Within r2SCAN+rVV10, C16H18N4S2 (P2_1/c, #14) is found to have a volume of 9.8 Å³ per atom.

Within LDA (VWN), AuAg2In (I4/mmm) is found to have a density of states within about 0.2 eV of the Fermi level of 0.286 states/eV per atom and a mean Fermi velocity of 11.24 10⁵ m/s.

Ta2WCr (Fm-3m) was studied in DFT (r2SCAN), where its electrons per atom (filled shells, Ta 5d) equals 4.0, its band centre from the Fermi level (filled shells, Ta 5d) equals -2.18 eV, its electrons per atom (filled shells, W 5d) equals 5.1, its band centre from the Fermi level (filled shells, W 5d) equals -2.08 eV, its electrons per atom (filled shells, Cr 3d) equals 5.1 and its band centre from the Fermi level (filled shells, Cr 3d) equals -1.60 eV.

La3Ag2Ga (P4/mmm) was studied in DFT (r2SCAN), where its mean Bader charge (La) equals 1.26 e, its mean Bader charge (Ag) equals -1.24 e and its mean Bader charge (Ga) equals -1.31 e.

Ga3Mg2SiY6 (I4mm, #107) (-2.4% equibiaxial strain in (001), other strain components zero) was studied in v2-sregTM, where its computed band gap equals 0.00 eV.

Within r2SCAN+rVV10 and r2SCAN, CdGa4Sb4Se (R3m) is found to have a mean electronic permittivity of 13.18.

BAs(001) covered by TaNi2Ga was studied in r2SCAN with HSE06 band edges (remark: this method failed its lab check), where its electron barrier equals 1.41 eV and its hole barrier equals 0.35 eV.

ErKTe4 (P4/nbm, #125) was studied in r2SCAN+rVV10, where its volume equals 33.0 Å³ per atom.

Within r2SCAN with HSE06 band edges, a substitutional chlorine impurity at the oxygen site (Cl_O) in geikielite (magnesium titanate) (remark: further charges may be stable) is found to have a transition level above valence band (+1/0) of 4.05 eV and a transition level below conduction band (+1/0) of 1.26 eV.

amorphous aluminum boron lanthanum oxynitride (Al0.58B0.25La0.17O0.782N0.479) was studied in r2SCAN+rVV10 (remark: a learned potential made the glass), where its density equals 3.736 g/cm³, its Young's modulus equals 120.391 GPa, its mean coordination of the cations equals 4.342, its mean bond length equals 1.957 Å and its formation energy equals -2.425 eV/atom.

Ag4Ga3SnSr2 (P-4m2, #115) was studied in DFT (r2SCAN), where its states at the Fermi level equals 0.41 per eV per atom.

Co3NiTi2 (R-3m, #166) was studied in DFT (r2SCAN), where its unscreened plasma energy of free electrons equals 3.59 eV, its lowest plasmon equals 9.86 eV, its plasmonic quality −ε1/ε2 at 633 nm equals 0.25, its sunlight absorbed by an opaque piece equals 36 %, its daylight through a 10 nm film equals 19 % and its width of hyperbolic range equals 0.00 eV.